DFT results

According to PBEsol, cubic UTc3C in Pm-3m (wavelength: 633, thickness: 10) has a mean absorption of a small sphere in water from 400 to 700 nm of 9.4 μm² per μm³, a mean absorption of a small sphere in water from 700 to 1350 nm of 2.7 μm² per μm³ and a mean ε2 of the transitions between bands from 800 to 2500 nm of 58.3.

According to PBEsol, orthorhombic ScSn4 in Cmcm (wavelength: 633, thickness: 10) has a mean absorption of a small sphere in water from 400 to 700 nm of 11.5 μm² per μm³, a mean absorption of a small sphere in water from 700 to 1350 nm of 2.2 μm² per μm³ and a mean ε2 of the transitions between bands from 800 to 2500 nm of 72.1.